* BaSi4O9 [P-6c2]: r2SCAN shortest Si–O distance 1.60 angstrom, shortest Ba–O distance 2.77 angstrom
* rhombohedral Al₂O₃ (011̄2) with a PtGe (101) overlayer: r2SCAN+rVV10 (remark: this method failed a lab check: work of separation) separation work 1.08 J/m²
* rhombohedral FeGe₆Se₃Te₄ [#160]: r2SCAN+rVV10 calculated bandgap energy 0.00 eV
* tetragonal ZnCdMg₆O₈ [#123], oxygen vacancy (VO), 2f position, fractional coordinates 0, 0.5, 0: r2SCAN with HSE06 band edges (remark: further charges may be stable) PL band width W(300 K) for electron capture by the +1 state 0.61 eV
* Ti4WCo3 [P4/mmm]: r2SCAN 3d-projected local density of states at the Fermi level per eV per titanium atom 0.63, 5d-projected local density of states at the Fermi level per eV per tungsten atom 0.85, 3d-projected local density of states at the Fermi level per eV per cobalt atom 0.21
* hexagonal Al₃Ru [#194], +1% isotropic strain within the (112̄0) plane: r2SCAN+rVV10 calculated bandgap energy 0.00 eV
* tetragonal AlCuAg₂S₄ [#82]: r2SCAN size of the Al NMR quadrupolar coupling C_Q 0.579 MHz, highest Al NQR frequency 0.174 MHz, sulfur electric field gradient (V_zz) -0.92 ×10²¹ V/m², EFG asymmetry (S) 0.22, size of the S NMR quadrupolar coupling C_Q 1.54 MHz, highest S NQR frequency 0.775 MHz
* orthorhombic Co₂NiGe₂ [#51]: WC calculated bandgap energy 0.00 eV
* monoclinic AlTlGeS₃ [#11], manganese on the germanium site (MnGe), in the growth limit that most favours this defect: r2SCAN with HSE06 band edges (remark: further charges may be stable) charge-state -2 formation energy (E_F at the VB maximum) 1.99 eV, charge-state -3 formation energy (E_F at the VB maximum) 3.21 eV
* hexagonal Rb₃Ta₃O₁₂B₂ [#189]: r2SCAN shifted to the HSE06 gap refractive index at 589 nm (E ⊥ c) 1.97, real part of the refractive index for E ∥ c at 589 nm 2.00
* TlGeAsO6 [P321]: G0W0 from r2SCAN calculated E_g^QP (G₀W₀) 2.65 eV
* monoclinic BaGeAs₂O₈ [#12]: r2SCAN √⟨u²⟩ per Cartesian component for Ba at 298 K 0.109 angstrom, √⟨u²⟩ per Cartesian component for Ge at 298 K 0.071 angstrom, √⟨u²⟩ per Cartesian component for As at 298 K 0.071 angstrom, √⟨u²⟩ per Cartesian component for O at 298 K 0.100 angstrom